We ran r2SCAN+rVV10 on trigonal Nb$_{3}$SBr$_{7}$ in #156 and found that its c$_{V}$(298 K) is 0.294 kJ/(kg K).
When rhombohedral BaPt(BO$_{3}$)$_{2}$ in #148 is calculated with r²SCAN, the c$_{V}$(298 K) is 0.351 kJ/(kg K).
We ran r2SCAN+U on Co2GeO3 in P-1 and found that its c$_{V}$(298 K) is 0.511 kJ/(kg K).
When thortveitite-type indium disilicate is calculated with r²SCAN, the c$_{V}$(298 K) is 0.466 kJ/(kg K).
We ran r²SCAN on trigonal Mg$_{4}$V$_{2}$O$_{9}$ in #165 and found that its c$_{V}$(298 K) is 0.790 kJ/(kg K).
When orthorhombic barium cuprate in #63 is calculated with r²SCAN, the c$_{V}$(298 K) is 0.369 kJ/(kg K).
When tetragonal Ti$_{3}$Pt$_{4}$Bi$_{2}$Sb$_{2}$ in #121 is calculated with r²SCAN, the c$_{V}$(298 K) is 0.164 kJ/(kg K).
We ran r2SCAN+rVV10 on orthorhombic titanium tetrafluoride in #62 and found that its c$_{V}$(298 K) is 0.807 kJ/(kg K).